Calculated properties

| Crystal | Theory | Valence offset (film less substrate) [eV] | Conduction offset (film less substrate) [eV] |
|---|---|---|---|
| hexagonal Si3N4(10-10) grown on cubic AlAs(110) | r2SCAN+rVV10 with HSE06 band edges | -0.74 | 3.07 |
| cubic SrTiO3(100) grown on tetragonal BaMoO4(001) | r2SCAN+rVV10 with HSE06 band edges | 1.60 | -0.59 |
| Fd-3m C(110) on F-43m TiPtGe(110) | r2SCAN+rVV10 with HSE06 band edges | -0.01 | 3.79 |
| Pnma SrCaSn(001) on P63/mmc WSe2(0001) | r2SCAN+rVV10 with HSE06 band edges | 1.04 | 0.239 |
| cubic Sc4C3(100) grown on monoclinic TaON(100) | r2SCAN+rVV10 with HSE06 band edges | 3.35 | 1.24 |
| tetragonal Cs2HgO2(001) grown on monoclinic HgCdO2(11-1) | r2SCAN+rVV10 with HSE06 band edges | 1.06 | 2.62 |
| cubic CdSe(110) grown on orthorhombic LaLuO3(001) | r2SCAN+rVV10 with HSE06 band edges | 0.993 | -4.17 |
| trigonal Hf2N2S(0001) grown on rhombohedral NaInSe2(01-12) | r2SCAN+rVV10 with HSE06 band edges | 0.846 | 0.814 |